Simulation summary

When Sr$_2$YAg$_5$S$_6$ (C2/m) is calculated with r²SCAN, the energy above the convex hull is 0.0 meV/atom, the energy of cohesion is 4.06 eV per atom and the crystal density is 5.34 g cm⁻³.

When BaAu$_3$Sn$_4$ (P4/mmm) is calculated with r2SCAN+rVV10, the volume per atom is 25 Å3/atom.

When K7NaNb8O16F16 (P1) is calculated with r2SCANh, the computed energy gap is 4.3 eV.

We ran r2SCAN+rVV10 with HSE06 band edges on orthorhombic AlGaN$_2$(100) [wurtzite (11-20)] with a cubic ZnSe(110) overlayer and found that its barrier height for holes going from the film to the substrate is 0.677 eV and its barrier height for electrons going from the substrate to the film is -1.37 eV.

When the (101) face of Fe$_2$NiB (I-4) is calculated with r²SCAN, the surface formation energy is 2.6 J/m2.

We ran HSE06 + spin-orbit coupling on p-type transport in SrAs$_2$O$_6$ (P6$_3$/mcm) and found that its Seebeck coefficient at 300 K and a carrier concentration of 1e+18 cm⁻³ is 786 μV/K, its Seebeck coefficient at 300 K and a carrier concentration of 1e+19 cm⁻³ is 588 μV/K, its Seebeck coefficient at 300 K and a carrier concentration of 1e+20 cm⁻³ is 392 μV/K and its Seebeck coefficient at 300 K and a carrier concentration of 1e+21 cm⁻³ is 206 μV/K.

We ran r2SCAN+rVV10 on MnFeSe$_2$ (P-4m2) and found that its mean Mn Bader volume is 13.0 Å^3, its mean Fe Bader volume is 13.5 Å^3 and its mean Se Bader volume is 30.8 Å^3.

When Zr$_3$Pd$_4$Ge$_2$Si$_2$ (Immm) is calculated with r²SCAN, the plasma frequency ω$_p$ is 1.53 eV, the root-mean-square Fermi velocity is 3.29 ×10⁵ m/s, the ρλ is 86.3 ×10⁻¹⁶ Ω m², the lowest plasma frequency ω$_p$ is 0.98 eV, the largest intraband plasma frequency is 1.85 eV and the product of bulk resistivity and mean free path (ρ$_{0λ}$) along the optimal axis is 61.6 ×10⁻¹⁶ Ω m².

We ran r²SCAN on MnCoNiSb (F-43m) and found that its λ at the reflectance dip is 460 nm and its reflectivity at the dip is 45 %.

When InTa4Te8 (F-43m) is calculated with r2SCAN+rVV10, the energy of cohesion is 4.71 eV per atom and the E$_{form}$ (SOC) is -0.401 eV per atom.

When KBaBiPoO$_6$ (P2$_1$/m) is calculated with r²SCAN, the volume per atom is 16 Å3/atom.

We ran r²SCAN on Cs$_2$(HF)(HF$_2$)Cl (Fmm2) and found that its NN H–F separation is 1.00 angstrom, its NN H–Cl separation is 1.74 angstrom and its NN Cs–F separation is 3.10 angstrom.

When p-type transport in lithium tetrachloroaluminate (LiAlCl$_4$) (P2$_1$/c) is calculated with HSE06 + spin-orbit coupling (remark: The holes are so heavy that they may hop rather than move in bands, which the calculation assumes), the Seebeck coefficient at 300 K and a carrier concentration of 1e+18 cm⁻³ is 777 μV/K, the Seebeck coefficient at 300 K and a carrier concentration of 1e+19 cm⁻³ is 579 μV/K, the Seebeck coefficient at 300 K and a carrier concentration of 1e+20 cm⁻³ is 380 μV/K and the Seebeck coefficient at 300 K and a carrier concentration of 1e+21 cm⁻³ is 183 μV/K.

We ran r2SCAN+U on RbBe2VF8 (R-3) and found that its magnetic moment on the vanadium atom is 1.55 Bohr magnetons.

We ran r²SCAN on Na$_3$Ba(O$_2$)$_4$ (I4/mmm) and found that its λ at the reflectance dip is 520 nm and its reflectivity at the dip is 2 %.

We ran r2SCAN+rVV10 on Na$_2$CeInSe$_4$ (P2/m) and found that its magnetization is 0.054 T and its spin polarisation at the Fermi level is 83 %.

When Pu$_3$F$_8$ (Pm-3m) is calculated with r²SCAN, the NN Pu–F separation is 2.44 angstrom.

When MnAg$_6$Pt$_2$ (Immm) (in the ferromagnetic phase) is calculated with vdW-DF2, the net magnetic moment μ is 0.5 μB per atom.

When EuAu$_2$ (Imma) is calculated with r²SCAN, the modulus of rigidity is 21.4 GPa, the Young's modulus (Y) is 58.3 GPa, the Poisson's ratio is 0.36, the crystal density is 12.8 g cm⁻³, the bulk modulus of elasticity is 65.7 GPa and the universal anisotropy index A^U is 0.74.

When hcp titanium is calculated with r²SCAN, the Ti 3d electron count per atom (filled states) is 2.9 and the band center ε_3d − E$_F$ of occupied Ti states is -1.42 eV.

When C$_{20}$H$_{15}$NS (P2$_1$) is calculated with r2SCAN+rVV10, the NN H–N separation is 1.01 angstrom, the NN C–H separation is 1.08 angstrom, the shortest C–C distance is 1.37 angstrom, the NN C–N separation is 1.37 angstrom and the NN C–S separation is 1.71 angstrom.

We ran r²SCAN on Ca$_8$N$_4$Se (F-43m) and found that its max. EO coefficient r$_{ij}$ is 3.85 pm/V, its maximum electro-optic figure of merit n³r is 84.6 pm/V, its highest n³r normalized by the relative permittivity in the field direction is 5.46 pm/V and its refractive index (RI) is 2.802.

We ran PBE+D3 on spinel zinc manganite (remark: the highest of several in any direction) and found that its LO phonon frequency at Γ is 669 1/cm.

We ran r2SCAN with HSE06 band edges on O on the N site in Ca$_2$GeSiN$_4$ (I-4) and found that its transition level ε(1+/1−) measured from the VBM is 3.18 eV and its transition level ε(1+/1−) measured down from the CBM is 1.83 eV.